Formula & Space group & Theory & Computed change of the functional's gap to the half-Heusler form [eV] & Change of volume to the half-Heusler form [%] \\
\hline
RbHgAs (rubidium mercury arsenide) & P6_3/mmc, #194 & the relaxation of a second structure type (r2SCAN+rVV10) & 0.00 & -1.5 \\